First-principles data

tetragonal K₅CuO₂S (P4/mmm)
functional: r²SCAN+rVV10
unit-cell volume (Z = 1): 233.0 Å³
volume per atom: 25.89 Å³

monoclinic GaB₃P₃Sb (Cm)
functional: PET-OMat-S (machine-learned potential)
unit-cell volume: 246.4 Å³
number of formula units Z: 2

tetragonal CeIrAl₄Sn₂ (P4/mmm)
functional: mBEEF
unit-cell volume: 167.6 Å³
number of formula units Z: 1

hexagonal AlB₃As₄ (P6̄m2)
functional: r²SCAN+rVV10
unit-cell volume: 167.4 Å³
number of atoms in the cell: 8

Be2SeS (I-42d)
functional: HSE06
unit-cell volume: 249.8 Å³
number of atoms in the cell: 16

trigonal Cd₅ZnSe₆ (P3̄m1)
functional: PET-OMAD-S (machine-learned potential)
unit-cell volume: 259.6 Å³
number of atoms in the cell: 12

rhombohedral CsBiSc₂O₆ (R3̄)
functional: r2SCAN
unit-cell volume (hexagonal axes): 581.7 Å³
number of atoms in the cell: 30

NaAlSbH (P63mc)
functional: r²SCAN+D3(BJ)
unit-cell volume: 173.2 Å³
number of atoms in the cell: 8
volume per atom: 21.65 Å³

monoclinic Rb₂CuBeCl₆ (Pc)
functional: r²SCAN+rVV10
unit-cell volume: 511.8 Å³
number of formula units Z: 2

orthorhombic RbTlAu₂I₄ (I222)
functional: HSE06
unit-cell volume (Z = 2): 698.4 Å³

tetragonal Li₂PbGeS₄ (I4̄2m)
functional: PBE
unit-cell volume (16 atoms): 341.8 Å³

MgHF (Pmn21)
functional: vdW-DF-C09
unit-cell volume: 64.34 Å³
number of formula units Z: 2